Computed values

r2SCAN meta-GGA predicts that BaPtCd3 [#107] has a conventional cell volume (Z = 2) of 260.1 Å³ and a volume per atom of 26.01 Å³.

DFT-LDA gives K6BiAs [P4/mmm] a conventional cell volume (Z = 1) of 263.3 Å³.

r2SCAN meta-GGA gives ScInGa2N4 [#12] a conventional cell volume of 171.9 Å³, a number of formula units Z of 2 and a volume per atom of 10.75 Å³.

r2SCAN+U+rVV10 predicts that Ti2SnO4 [#51] has a conventional cell volume (Z = 6) of 552.7 Å³ and a volume per atom of 13.16 Å³.

PET-OMat-S (machine-learned potential) predicts that VTiSiC3 [#156] has a conventional cell volume of 70.66 Å³, a number of formula units Z of 1 and a volume per atom of 11.78 Å³.

BLYP gives α-BiNbO4 a conventional cell volume of 363.6 Å³, a number of atoms in the cell of 24 and a volume per atom of 15.15 Å³.

r2SCAN+rVV10 gives Ba3Th2HfAs6 [C2/m] a conventional cell volume (Z = 2) of 716.6 Å³.

optB88-vdW predicts that RuPdNiSi6 [Imm2] has a conventional cell volume of 275.2 Å³, a number of atoms in the cell of 18 and a volume per atom of 15.29 Å³.